Computed values

Ba2ScSnO6 (P4/mmm); SevenNet-l3i5 (machine-learned potential); unit cell volume (Z = 1) 148.4 Å³; volume per atom 14.84 Å³
Al3Se2 (R-3m); r2SCAN meta-GGA; unit cell volume (hexagonal axes, Z = 3) 296.7 Å³
cubic Laves phase CaPd2; DFT (PBEsol); unit cell volume (24 atoms) 440.3 Å³
Ag3Cu (I4/mmm); DFT (PBEsol); unit cell volume 123.2 Å³; number of formula units Z 2
RuCoAl2 (P4/mmm); PET-OMAD-S (machine-learned potential); unit cell volume (Z = 1) 49.08 Å³
K3HCl2 (P-3m1); DFT-LDA; unit cell volume (Z = 1) 153.3 Å³; volume per atom 25.56 Å³
NbWSe4 (P2/m); rVV10; unit cell volume 133.0 Å³; number of atoms in the cell 6; volume per atom 22.17 Å³
BeMg3S2Te2 (R3m); SG4; unit cell volume (hexagonal axes, 24 atoms) 594.5 Å³
WRu2Cu (P4/mmm); r2SCAN meta-GGA; unit cell volume 55.03 Å³; number of formula units Z 1
TaNbCo6Al4 (I4/mmm); PET-OMat-S (machine-learned potential); unit cell volume 298.8 Å³; number of formula units Z 2; volume per atom 12.45 Å³
L12 VPd3; PET-OMat-S (machine-learned potential); unit cell volume (4 atoms) 59.15 Å³; volume per atom 14.79 Å³
Fe2IrCl8 (Cm); r2SCAN+U+rVV10; unit cell volume 543.4 Å³; number of atoms in the cell 22; volume per atom 24.70 Å³
MnFe2Pt3 (P4/mmm); DFT (PBE); unit cell volume 85.90 Å³; number of atoms in the cell 6; volume per atom 14.32 Å³
HfTiMn3SiH3 (P6_3mc); DFT (PBEsol); unit cell volume 174.6 Å³; number of atoms in the cell 18
SiSn (P4_122); rVV10; unit cell volume 224.9 Å³; number of atoms in the cell 8; volume per atom 28.11 Å³
Li2PbGeO4 (I-42m); HSE06+D3; unit cell volume (Z = 2) 186.4 Å³
In2Al2Te3S3 (Cm); r2SCAN+D3(BJ); unit cell volume 557.5 Å³; number of atoms in the cell 20; volume per atom 27.87 Å³
BaCuTiTe3 (Cmcm); r2SCAN meta-GGA; unit cell volume 685.7 Å³; number of atoms in the cell 24
AgZnGaSe3 (Cm); r2SCAN+rVV10; unit cell volume 285.7 Å³; number of atoms in the cell 12; volume per atom 23.81 Å³
Sc2RuAg2 (I4/mmm); r2SCAN meta-GGA; unit cell volume 177.2 Å³; number of atoms in the cell 10; volume per atom 17.72 Å³
InAlSb2 (P3m1); PET-MAD-S 1.6+D3(BJ) (machine-learned potential); unit cell volume 126.4 Å³; number of atoms in the cell 4
Nb3TaTi4 (P4/mmm); MACE-MPA-0 (machine-learned potential) (remark: doubtful: it relaxed to a cell whose proportions differ from the given one's by over 8%); unit cell volume 140.9 Å³; number of atoms in the cell 8
C15 ScIr2; rev-vdW-DF2; unit cell volume (Z = 8) 399.8 Å³
Mg2Mo4Ni5Rh (I4/mmm); DFT (PBEsol); unit cell volume 317.5 Å³; number of atoms in the cell 24